TiCoNiSi6 (titanium cobalt nickel silicide) (I4mm); DFT (PBE); unit cell volume 256.8 Å³; number of atoms in the cell 18
LuNbO4 (lutetium niobium oxide) (Cmmm); r2SCAN meta-GGA; unit cell volume (12 atoms) 154.0 Å³
3R-Pr2Ni7; r2SCAN meta-GGA; cell volume V (hexagonal axes, 54 atoms) 785.7 Å³
Ba2EuV2O8 (barium europium vanadium oxide) (R-3m); r2SCAN meta-GGA; cell volume (hexagonal axes) 596.7 Å³; number of atoms in the cell 39; volume per atom 15.30 Å³